Calculated properties

formula  symmetry  system  method  remark  result
AgYbCeTe3  #63  -  r2SCAN+rVV10  -  volume 30.2 Å³ per atom
ScCdRbS3  #11  -  DFT-HSE06  -  theoretical least direct gap 3.20 eV; theoretical band gap with spin-orbit coupling 3.19 eV
LaPt2CuAl  I-4m2  -  DFT-r2SCAN  -  interband ε2 (3 eV) 12; interband ε2 (5 eV) 6.2
MgTa2N4  Cmcm  -  DFT-r2SCAN  -  energy above hull 89 meV/atom; cohesive energy 6.46 eV/atom; density 9.45 g/cm³; formation energy with spin-orbit coupling -1.202 eV/atom
Hg3As2Cl2  #2  -  r2SCAN+D3(BJ)-ATM+SOC  -  theoretical band gap 1.06 eV
YCeCl3  #12  -  r2SCAN+U shifted to the HSE06 gap  -  refractive index at long wavelengths 2.75; electronic permittivity 7.54; refractive index at 589 nm 2.04; birefringence at long wavelengths 0.432; birefringence at 589 nm 0.660; onset of direct absorption at 1 per μm 1.19 eV
Fe2Ca2As3P  #6  double counting: fixed, bands: pbesol, kelvin: 600  PBEsol+DMFT at 600 K with a fixed double counting, paramagnetic  -  paramagnet's gap by DMFT 0.0 eV; mass enhancement by DMFT 1.97; electronic heat capacity coefficient γ by DMFT, per formula unit 22.0 mJ/(mol K²); paramagnet's largest lasting local moment along one axis by DMFT 0.87 μB; largest instantaneous local moment along one axis by DMFT 2.02 μB
BaMg2Pd2Ga2  R-3m  -  DFT-r2SCAN  -  electrons per atom (filled shells, Ba 5p) 6.0; band centre from the Fermi level (filled shells, Ba 5p) -13.79 eV; electrons per atom (filled shells, Pd 4d) 9.5; band centre from the Fermi level (filled shells, Pd 4d) -3.16 eV; electrons per atom (filled shells, Ga 4s) 1.5; band centre from the Fermi level (filled shells, Ga 4s) -6.14 eV
Sc3CuO6  P-1  -  DFT-HSE06  -  theoretical smallest direct gap 2.403 eV
Zn2CaSb2  #164  -  HSEsol  -  energy of formation -0.56 eV per atom
Ru3Zr2Sb2  #160  -  DFT-r2SCAN  signs depend on the cell's orientation  second-harmonic coefficient (d22) 120 pm/V; second-harmonic coefficient (d33) 80.0 pm/V; second-harmonic coefficient (d31) 9.63 pm/V
YAlO3  Imma  -  DFT-r2SCAN  -  hole mass (along a) 0.87 m_e; hole mass (along c) 3.0 m_e; hole mass (along b) 3.0 m_e